| Crystal | Space group | Case | Theory | Result | experiment |
|---|---|---|---|---|---|
| Cd₂OSe | Cmc2₁ | - | r2SCAN | F_vib including zero-point energy at 50 K 32 meV atom⁻¹; F_vib including zero-point energy at 100 K 26 meV atom⁻¹; F_vib including zero-point energy at 200 K 2 meV atom⁻¹; F_vib including zero-point energy at 298 K -32 meV atom⁻¹; F_vib including zero-point energy at 600 K -177 meV atom⁻¹; F_vib including zero-point energy at 1000 K -430 meV atom⁻¹ | - |
| Y3Pd3Ag2 | P63/mcm | - | r2SCAN | closest Ag–Ag contact distance 2.81 angstrom; shortest Y–Pd bond length 2.83 angstrom | - |
| SbAs₂Se₆ | C2/c | - | r2SCAN+rVV10 | electron occupation of the 5s subshell per antimony atom 1.8; mean energy of the filled antimony 5s states measured from the Fermi level -9.15 eV; electron occupation of the 5p subshell per antimony atom 2.5; electron occupation of the 4s subshell per arsenic atom 1.9; mean energy of the filled arsenic 4s states measured from the Fermi level -10.56 eV; electron occupation of the 4p subshell per arsenic atom 2.8 | - |
| intermetallic YSc₂ | R3̄m | - | r2SCAN | maximum spin moment within an atomic sphere 0.38 μ_B | - |
| silver manganese gallium sulfide (Ag₂MnGaS₄) | I4̄ | - | r2SCAN | average Bader volume per Ag atom 21.3 Å³; average Bader volume per Mn atom 13.2 Å³; average Bader volume per Ga atom 12.5 Å³; average Bader volume per S atom 26.2 Å³ | - |
| Ga₂Na₂GeS₆ | Fdd2 | based on the r2SCAN crystal structure | CAM-B3LYP | theoretical band gap 6.6 eV | band gap = 3.29 eV (orthorhombic) |
| Sc4Ru2Sn5 | P2/m | - | r2SCAN | average Bader volume per Sc atom 11.6 Å³; average Bader volume per Ru atom 23.1 Å³; average Bader volume per Sn atom 28.4 Å³ | - |
| intermetallic CeNi₅ | P6/mmm | - | r2SCAN | real part of the relative permittivity at 633 nm -7.1; ε2 at 633 nm 26 | - |
| rubidium silver magnesium selenide (RbAgMgSe₂) | Cmme | - | r2SCAN+rVV10 | conduction-band effective mass along b 0.27 m_0; electron effective mass along the a axis 0.35 m_0; effective electron mass in the c direction 0.79 m_0 | - |
| barium cobalt vanadate (BaCo₂V₂O₈) | I4₁/acd | - | r2SCAN+U | net magnetic moment μ 0.0 μ_B/atom | - |
| MgCrF6 | R-3 | at 600 K | r2SCAN+U | phononic part of the thermal conductivity for heat flow along the crystallographic a axis 3.0 W/m·K; lattice thermal conductivity along the b axis 3.0 W/m·K; κL,c 3.9 W/m·K | - |
| francium indium gallium chloride (Fr₂InGaCl₆) | Fm3̄m | - | r2SCAN+rVV10 shifted to the HSE06 gap | coefficient of direct absorption for 589 nm light 0.00 per μm; ideal solar conversion efficiency of a 0.5 micron thick PV cell without phonon-assisted absorption 2.6 % | - |
| ScGaO3 | P63cm | electrons | HSE06 with spin–orbit coupling | S at carrier concentration 1e+18 cm⁻³ and T = 900 K -528 μV/K; S at carrier concentration 1e+19 cm⁻³ and T = 900 K -332 μV/K; S at carrier concentration 1e+20 cm⁻³ and T = 900 K -155 μV/K | - |
| nickel zirconium tin oxide (Ni₂ZrSnO₆) | R3 | for T = 600 K | r2SCAN+U | 50% thermal conductivity accumulation frequency at 100 nm grain size 90 cm⁻¹; 90% thermal conductivity accumulation frequency at 100 nm grain size 221 cm⁻¹ | - |
| manganese titanium nitride (MnTiN) | P4/mmm | double counting: fixed, bands: r2scan, kelvin: 600 | r2SCAN+DMFT at 600 K with a fixed double counting, paramagnetic | Eg (DMFT, paramagnetic) 0.0 eV; maximum persistent local magnetic moment along one axis in the paramagnetic state (DMFT) 1.47 μ_B; largest DMFT instantaneous on-site magnetic moment (z component) 2.45 μ_B | - |
| Rb4ThO4 | C2/m | - | r2SCAN | √⟨u_a²⟩ of Rb at 298 K 0.139 angstrom; Rb rms displacement from equilibrium along b, ⟨u_b²⟩^(1/2), at 298 K 0.131 angstrom; rms thermal displacement of Rb atoms parallel to c at 298 K 0.139 angstrom; √⟨u_a²⟩ of Th at 298 K 0.103 angstrom; Th rms displacement from equilibrium along b, ⟨u_b²⟩^(1/2), at 298 K 0.076 angstrom; rms thermal displacement of Th atoms parallel to c at 298 K 0.111 angstrom | - |